crystal & space group & case & method & remark & result & experimental value \\
\hline
ordered Ba$_{0.5}$Sr$_{0.5}$AgTeF & P4mm & - & r2SCAN & - & lowest q = 0 optical phonon frequency ν$_{opt}$ (minus sign if imaginary) 42.77 cm-1; one-third of the trace of the high-frequency dielectric tensor 5.700; long-wavelength refractive index n$_∞$ averaged over polarisation directions 2.388 & - \\
Mg$_4$RhCu & I422 & - & r2SCAN & - & worst-axis resistivity scaling figure of merit ρ$_0$ × λ 40.7 ×10⁻¹⁶ Ω m² & - \\
Gd$_2$SbI$_2$ & P$\bar{3}$m1 & - & r2SCAN+rVV10 & - & occupied Sb 5p band centre relative to E$_F$ -2.94 eV; I 5p PDOS per atom integrated over occupied states 5.2; occupied I 5p band centre relative to E$_F$ -4.45 eV & - \\
Lu$_2$ZnO$_4$ & Fd$\bar{3}$m & - & r2SCAN & - & formation enthalpy -3.1 eV/atom & - \\
ScTaC$_2$ & R$\bar{3}$m & fixed YTaC$_2$ cell & HSE06 & - & density of states N(E) averaged over approximately E$_F$ ± 0.2 eV 0.104 states/eV per atom & - \\
calcium fluoride (CaF$_2$) & P$\bar{6}$2m & - & r2SCAN & - & modulus of rigidity (G) 47.1 GPa; elastic modulus (E) 122 GPa; Poisson's ratio 0.29; mass density 3.57 g/cm^3; bulk modulus −V(∂P/∂V) 97.9 GPa; Ranganathan–Ostoja-Starzewski anisotropy index 0.13 & CaF2 (Fm-3m): shear modulus 42 GPa (polycrystal), Poisson's ratio 0.283 (298 K, adiabatic, Hill average of single-crystal elastic constants, ultrasonic), bulk modulus 84.5 GPa (adiabatic); CaF2 (cubic, Fm-3m): density 3.18 g/cm³ (293 K); CaF2 (phase not stated): Young's modulus 112.6 GPa (polycrystal, 195 K, Hill average computed from single-crystal elastic constants) \\
beta-silicon nitride & - & C–Hf complex (CN–HfSi) & r2SCAN & some electrons of C_N–Hf_Si(-2) may be the host's own & trap level E$_t$ − E$_v$ (−2/−1) 4.71 eV & - \\
Ba4OCl6 & P63mc & - & r2SCAN+rVV10 and r2SCAN & - & electron polaron coupling constant α 3.09; e⁻ polaron binding energy 98 meV; effective mass of the electron polaron 0.97 mₑ; averaged LO-phonon energy E$_{LO}$ 30 meV & - \\
CsTaB$_2$O$_6$ & Pmn2$_1$ & substitutional W impurity at the Ta site (WTa) & r2SCAN with HSE06 band edges & - & unpaired-spin count for q = +1 0.00; unpaired-spin count for q = 0 1; unpaired-spin count for q = -1 2 & - \\
CdLa2N2 & I4/mmm & - & r2SCAN & - & mass density 7.044 g/cm^3; a 3.714 Å & - \\
Li$_2$Ti$_{12}$O$_{25}$ & P1 & - & HSE06 & - & mass density 3.40 g/cm^3; ΔE vs. competing phases 25 meV/atom & - \\
CaScF$_5$ & Immm & - & r2SCAN with spin–orbit coupling & - & valence-band spin splitting Δ$_v$ 0.00 meV; valence-band spin-splitting constant 0.00 eV Å; conduction-electron spin splitting 0.00 meV; CB spin-splitting coefficient α 0.00 eV Å & - \\
α-SnS & Pnma & - & PBEsol & doubtful: it relaxed to a cell whose proportions differ from the given one's by over 8% & m$_e$* 0.15 mₑ & electron mass 0.45 m_e (density-of-states, approximate) \\
ordered Ba$_{2.5}$Sr$_{1.5}$CaZn & I4mm & I4mm configuration, 47% heteroatomic pairs & HSE12s+SOC & - & calculated band gap 0.0 eV & - \\
GaSeS & P1 & - & r2SCAN & - & NLO coefficient d$_{powder}$ 62.1 pm/V; largest nonlinear optical coefficient d with fundamental and second harmonic polarised in the same direction 137 pm/V; Miller's delta 0.298 pm/V & - \\
a-Ge$_6$Se$_{94}$ & - & - & r2SCAN & a learned potential made the glass & dielectric constant κ (static) 7.756 & - \\
RbLaMo$_2$O$_8$ & P4/nnc & - & r2SCAN with spin–orbit coupling & - & valence-band spin splitting Δ$_v$ 0.00 meV; valence-band spin-splitting constant 0.00 eV Å; conduction-electron spin splitting 0.00 meV; CB spin-splitting coefficient α 0.00 eV Å & - \\
Ba$_2$Zn$_4$GaSi$_3$ & P$\bar{4}$m2 & neutral Si vacancy (VSi), silicon-rich environment, lattice site 1d at (x, y, z) = (0, 0, 0.5) & r2SCAN & - & formation enthalpy 0.6 eV & - \\
Sr$_2$AuIn$_6$ & P$\bar{3}$m1 & - & r2SCAN & - & Au 5d PDOS per atom integrated over occupied states 9.6; occupied Au 5d band centre relative to E$_F$ -4.76 eV; In 5s PDOS per atom integrated over occupied states 1.3; occupied In 5s band centre relative to E$_F$ -5.25 eV; In 5p PDOS per atom integrated over occupied states 2.2; occupied In 5p band centre relative to E$_F$ -2.72 eV & - \\
AuCo$_{2}$MnN & P4/mmm & - & r2SCAN & - & lightness (L*) 76; color coordinate a* 0.00; CIELAB b* 0.00; chroma (C*$_{ab}$) 0.00 & - \\
PrRhSn & P$\bar{6}$2m & - & r2SCAN & - & imaginary part of the interband dielectric function at 0.5 eV 43; imaginary part of the interband dielectric function at 0.75 eV 27; imaginary part of the interband dielectric function at 1 eV 22; imaginary part of the interband dielectric function at 1.25 eV 22; imaginary part of the interband dielectric function at 1.5 eV 20; imaginary part of the interband dielectric function at 2 eV 20 & - \\
Mn6SbO12 & R-3 & at 600 K & r2SCAN+U & - & frequency at 50% cumulative lattice thermal conductivity for 100 nm grains 66 cm-1; frequency at 90% cumulative lattice thermal conductivity for 100 nm grains 231 cm-1 & - \\
nickel(III) oxide (Ni$_2$O$_3$) & C2/m & - & r2SCAN+U & - & atomic volume 10 A^3/atom & - \\
NaLuRhSb & P$\bar{4}$3m & - & PBEsol+DMFT & - & highest long-lived on-site d-electron moment in the paramagnetic (PM) phase 0.057 μB; largest instantaneous d-electron local moment 1.129 μB; m*/m$_{band}$ 1.054 & - \\
ordered Ca$_2$Pt$_2$Zn$_{0.5}$Cd$_{0.5}$ & Pmmm & superlattice with 1/1 periodicity & r2SCAN+SOC & doubtful: it includes the strain energy of another functional's geometry & formation enthalpy -0.9 eV/atom & - \\
Ni$_6$SiO$_8$ & Fm$\bar{3}$m & temperature: 300 & Boltzmann equation in the hybrid HSE06 & - & mean relative phonon linewidth at room temperature (BTE, HSE06) 1.58 %; coherence fraction κ$_C$/κ$_L$ at room temperature (HSE06, BTE) 2.77 % & - \\
Pd2SbO6 & P42/mnm & - & r2SCAN & - & DOS at E$_F$ 0.20 per eV per atom & - \\
ScWN$_3$ & R3c & - & r2SCAN & - & electron polaron coupling constant α 0.809; e⁻ polaron binding energy 64 meV; effective mass of the electron polaron 0.74 mₑ; averaged LO-phonon energy E$_{LO}$ 79 meV & - \\
RbRa2BiO5 & Immm & - & r2SCAN & - & formation enthalpy -2.0 eV/atom & - \\
Co$_2$NiPdSi$_4$ & P1 & superlattice with 2/2 periodicity & r2SCAN & - & density of states N(E) averaged over approximately E$_F$ ± 0.4 eV 0.348 states/eV per atom & - \\
Si$_2$NCl$_5$ & P2$_1$/c & - & r2SCAN+rVV10 & - & E_above_hull 30 meV/atom; cohesive energy per atom 4.07 eV/atom; mass density 2.01 g/cm^3 & - \\
interface between Nb(110) and K-terminated KMgF$_3$(001) & - & - & r2SCAN+rVV10 & the interface didn't stay intact; this method failed a lab check: a work of adhesion's change between two substrates & reversible work per unit area to separate the interface into two free surfaces 0.28 J/m²; adhesion energy W$_{ad}$ (capped at twice the metal's surface energy) 0.28 J/m²; contact angle (CA) 152 deg & - \\